{"compound": "NaBa₂AlP₃", "space_group": "C2/m, No. 12", "method": "r2SCAN with spin–orbit coupling", "valence spin splitting [meV]": 0.00, "valence spin splitting coefficient α [eV Å]": 0.00, "conduction spin splitting [meV]": 0.00, "conduction spin splitting coefficient α [eV Å]": 0.00}